Calculated properties

formula; space group; case; method; remark; barrier to splitting adsorbed H2 in r2SCAN [eV]; transition-state energy for splitting H2 in r2SCAN [eV]; energy of H2's fragments side by side in r2SCAN [eV]
Nb2Te2S; P2_1/m; (010) surface; DFT (r2SCAN); on (010), next to Nb; 0.33; -0.04; -0.08